{"formula": "rock-salt BaS", "sg": "Fm-3m", "case": "Eu on Ba's site", "xc": "HSE06", "E(+/0) - E_VBM [eV]": 1.07, "E_CBM - E(+/0) [eV]": 2.05}
{"formula": "BaCu2SiSe3S", "sg": "P1", "xc": "r²SCAN+rVV10 shifted to the HSE06 gap", "refractive index n (λ → ∞)": 2.48, "high-frequency dielectric constant": 6.17, "index of refraction n for 589 nm light": 2.67, "birefringence Δn at long wavelengths": 0.250, "refractive-index anisotropy at 589 nm": 0.327, "energy at which direct absorption first reaches 1 per micrometre [eV]": 2.93}
{"formula": "Hf5Ti5Sn6", "sg": "Amm2", "xc": "r2SCAN", "density of states at the Fermi energy including spin-orbit interaction [per eV per atom]": 0.60}
{"formula": "triclinic C12H18FeO6Sn", "sg": "P-1, triclinic", "case": "119Sn Mössbauer parameters", "xc": "r²SCAN+rVV10", "Sn isomer shift δ (vs. CaSnO3 or SnO2) [mm/s]": 1.67, "quadrupole splitting ΔE_Q of Sn [mm/s]": 2.68, "EFG V_zz (Sn) [×10²¹ V/m²]": -30.4, "EFG asymmetry parameter η at the Sn site": 0.63}
{"formula": "triclinic Be4Si11H21", "sg": "P-1, triclinic", "case": "wavelength: 589", "xc": "HSE06", "589 nm refractive index calculated with the HSE06 hybrid functional": 2.03, "double refraction at 589 nm calculated from HSE06 hybrid-functional bands": 0.506}
{"formula": "cubic AuNi4Yb", "sg": "F-43m, cubic", "xc": "r2SCAN", "EFG V_zz (Yb) [×10²¹ V/m²]": 0.00, "EFG V_zz (Ni) [×10²¹ V/m²]": 0.47, "EFG asymmetry parameter η at the Ni site": 0.00, "magnitude of the Ni quadrupole coupling constant [MHz]": 1.82, "frequency of the uppermost Ni NQR line [MHz]": 0.912, "EFG V_zz (Au) [×10²¹ V/m²]": 0.00}
{"formula": "monoclinic HgAg2GeS3Se (010) surface", "sg": "Cm, monoclinic", "case": "d_slab = 7.9 Å", "xc": "HSE06", "theoretical energy gap [eV]": 2.49}
{"formula": "Ra2AlAmO5", "sg": "P21", "xc": "r2SCAN", "energy above hull (E_hull) [meV atom⁻¹]": 0.0, "cohesive energy of the solid [eV/atom]": 5.62, "density [g/cc]": 8.54, "formation energy with SOC [eV/atom]": -3.078}
{"formula": "tetragonal Al3Ru4Ge", "sg": "P4/mmm, tetragonal", "xc": "PBEsol", "density [g/cc]": 8.755, "average nearest-neighbour interatomic distance [angstrom]": 2.563, "unit cell dimension a [angstrom]": 2.982, "lattice constant c [angstrom]": 11.90, "average Ru-site bond length (first coordination sphere) [angstrom]": 2.688}
{"formula": "Ca2Sn (001)/Si (100) interface", "xc": "r²SCAN+rVV10 with HSE06 band edges", "valence band step from Si to Ca2Sn [eV]": 0.846, "conduction band step from Si to Ca2Sn [eV]": 0.110}
{"formula": "cubic CuFeHf2", "sg": "Fm-3m, cubic", "xc": "r2SCAN", "electron occupation of the 5d subshell per hafnium atom": 3.2, "centre of gravity of the occupied Hf 5d states with respect to the Fermi energy [eV]": -2.28, "electron occupation of the 3d subshell per iron atom": 6.9, "centre of gravity of the occupied Fe 3d states with respect to the Fermi energy [eV]": -1.63, "electron occupation of the 3d subshell per copper atom": 9.6, "centre of gravity of the occupied Cu 3d states with respect to the Fermi energy [eV]": -3.61}
{"formula": "orthorhombic BiAg2O3", "sg": "Pnn2, orthorhombic", "xc": "r2SCAN", "C44 [GPa]": 18.7, "C55 [GPa]": 2.4, "C66 [GPa]": 19.4}
{"formula": "rhombohedral SnCd4S2Se3", "sg": "R-3m, rhombohedral", "xc": "PBEsol", "V/N [Å³ per atom]": 22.0}
{"formula": "hexagonal GaBNAs", "sg": "P-6m2, hexagonal", "case": "0.5 GPa", "xc": "r²SCAN+D3(BJ)", "V/N [Å³ per atom]": 15.8}
{"formula": "triclinic InGeTaS5 (102) surface", "sg": "P-1, triclinic", "case": "GeS2 termination above S, from the bulk band edges", "xc": "HSE06", "surface ionisation energy [eV]": 6.26}
{"formula": "FeTc2F8", "sg": "P-1", "xc": "r²SCAN+U", "EFG V_zz (Fe) [×10²¹ V/m²]": 19.3, "EFG asymmetry parameter η at the Fe site": 0.09, "EFG V_zz (Tc) [×10²¹ V/m²]": 17.6, "EFG asymmetry parameter η at the Tc site": 0.02, "magnitude of the Tc quadrupole coupling constant [MHz]": 54.8, "frequency of the uppermost Tc NQR line [MHz]": 9.13}
{"formula": "orthorhombic tantalum pentoxide", "sg": "Pmmn, orthorhombic", "xc": "r²SCAN+D3(BJ)", "minimum optical phonon frequency ω_min at the Γ point (imaginary modes negative) [cm^-1]": -29.11}
{"formula": "monoclinic SrGeAs2O8", "sg": "C2/m, monoclinic", "xc": "r2SCAN", "minimum optical phonon frequency ω_min at the Γ point (imaginary modes negative) [cm^-1]": 32.49, "average ε_∞": 3.116, "polarization-averaged long-wavelength refractive index": 1.765}
{"formula": "tetragonal RhAlCdS4", "sg": "P4_122, tetragonal", "xc": "HSE06", "theoretical energy gap [eV]": 2.64}
{"formula": "2H-molybdenum diselenide", "xc": "PBEsol, with HSE06's band energies", "hole weighted mobility μ_w (mobility × DOS mass^(3/2)) [cm² V⁻¹ s⁻¹]": 130, "hole mobility perpendicular to the c axis in a tetragonal, trigonal or hexagonal crystal [cm² V⁻¹ s⁻¹]": 180}
{"formula": "tetragonal PdTa", "sg": "P4/nmm, tetragonal", "xc": "r2SCAN", "E_f [eV/atom]": -0.38}
{"formula": "triclinic Nb2S9", "sg": "P-1, triclinic", "case": "Nb vacancy (VNb), 2i site at (0.41, 0.4, 0.36), under the growth conditions most favorable for the defect", "xc": "r²SCAN+rVV10 with HSE06 band edges", "remark": "further charges may be stable; From another starting structure this defect rearranged the whole cell, so a lower form exists, its energies are upper limits, and its levels may be wrong", "E_f(q = -1, E_F = E_VBM) [eV]": 2.19, "E_f(q = -2, E_F = E_VBM) [eV]": 3.57, "E_f(q = -3, E_F = E_VBM) [eV]": 5.89}
{"formula": "orthorhombic Pt2NiRb2S4", "sg": "Fmmm, orthorhombic", "xc": "r²SCAN+rVV10", "energy above hull (E_hull) [meV atom⁻¹]": 4, "cohesive energy of the solid [eV/atom]": 4.31, "density [g/cc]": 5.82, "formation energy with SOC [eV/atom]": -0.839}
{"formula": "trigonal ordered Mg0.5Zn0.5O", "sg": "P3m1, trigonal", "case": "n-type conduction", "xc": "r²SCAN + spin-orbit coupling", "maximum S²σ/τ at 300 K [×10¹⁰ W/(m K² s)]": 2.2, "maximum S²σ/τ at 600 K [×10¹⁰ W/(m K² s)]": 6.1, "maximum S²σ/τ at 900 K [×10¹⁰ W/(m K² s)]": 11}